As measured, SrBi2Ta2O9 (Cmc21) has a refractive index of 2.25 (film, at 1064 nm). SrBi₂Ta₂O₉ [Cmc2₁, No. 36] was studied in r2SCAN+rVV10 shifted to the HSE06 gap, where its na(589 nm) equals 2.15, its index of refraction for b-polarized light (589 nm) equals 2.11 and its n (E ∥ c, λ = 589 nm) equals 2.14.
Within r2SCAN meta-GGA, Ti₃Zn₂Ga₂ [Cmmm, No. 65] is found to have an occupation n_4p per Ga atom of 2.6 and a gallium 4p band centre (filled states only, Fermi level at zero) of -3.22 eV.